First-principles data

r2SCAN+rVV10 with HSE06 band edges gives S at the Cl position in AuSeO3Cl in P-1, No. 2 (chemical potentials from equilibrium with the compound's decomposition products, position 2i, (x, y, z) = (0.27, 0.2, 0.43)) a formation energy with Fermi level at valence band top (charge +1) of 4.00 eV, a formation energy with Fermi level at valence band top (charge 0) of 5.06 eV and a formation energy with Fermi level at valence band top (charge -1) of 7.47 eV.